Simulation summary

[r²SCAN] Hf₃Sr₄O₁₀ (#139): unit cell volume (34 atoms) = 488.9 Å³
[GGA-PBEsol] SnTi₂O₆ (#21): unit-cell volume (18 atoms) = 376.2 Å³, volume per atom = 20.90 Å³
[GGA-PBE] Pt₂Mo (#71): volume of the conventional unit cell = 92.29 Å³, number of atoms in the cell = 6
[r²SCAN] Cu2GaAlS4 (I-4): unit-cell volume (16 atoms) = 295.8 Å³
[r²SCAN] Pd₄VZr₂As₄ (#6): volume of the conventional unit cell (11 atoms) = 192.6 Å³, volume per atom = 17.51 Å³
[r²SCAN] FePd3Pb (I4/mmm): cell volume V = 339.4 Å³, number of formula units Z = 4
[WC] Ca3PbSe4 (P4/mmm): unit cell volume (Z = 1) = 210.2 Å³, volume per atom = 26.28 Å³
[GGA-PBEsol] Ti₁₁Au₄N₈ (#166): volume of the conventional unit cell (hexagonal axes, Z = 3) = 800.4 Å³, volume per atom = 11.60 Å³